Crystal; Space group; Case; Theory; Remark; Result
CuScS2; C2/m; at 600 K; DFT-r2SCAN; -; "median phonon mean free path for heat conduction 21 nm; median heat-carrier speed 2.8 km/s; thermal-conductivity-weighted median phonon lifetime 5.9 ps"
triclinic magnesium pyrovanadate; No. 2; silicon substituting for vanadium (Si(V)), Wyckoff position 2i (0.36, 0.29, 0.86); DFT-HSE06; -; "(0/-) acceptor level above the valence band 1.11 eV; (0/-) acceptor level below the conduction band 3.35 eV"
tetragonal WBa2S5; No. 140; -; DFT-r2SCAN; -; "ρ 5.23 g cm⁻³; energy relative to competing phases 258 meV per atom; E_coh per atom 4.67 eV per atom; D(EF) 0.35 per eV per atom"
orthorhombic GaAlNi3Ta; No. 47; superlattice with 1/1 periodicity; DFT-PBEsol; -; formation energy per atom -0.45 eV per atom
hexagonal Fe3MnTa2; No. 194; -; r²SCAN+DMFT at 600 K with a fixed double counting; -; "relative resistivity variation (assumed scattering rate 1/τ → 0.1/τ) 44 %; paramagnetic-state power factor at 600 K from dynamical mean-field theory 0.0 μW/(cm K²); electronic contribution to the thermal conductivity of the paramagnetic phase at 600 K (DMFT) 17.6 W/(m K)"
LiKMoO4; I-4; -; SevenNet-0 (machine-learned potential); -; "stiffness matrix element C44 6.80 GPa; Poisson's ratio (Hill) 0.367; aggregate compressional wave velocity VP 3.655 km/s; transverse elastic wave velocity in the polycrystal 1.677 km/s; θD^el 208.0 K"
zinc monoselenide; -; diffusion of interstitial potassium, 1+ charge state; RPA+ on r²SCAN's orbitals; this method missed its lab check; migration energy Em for 3D transport 0.71 eV
hexagonal Ag5Sr; No. 191; (10-11) slab, top layer SrAg2, then Ag; DFT-r2SCAN; -; work function Φ 3.01 eV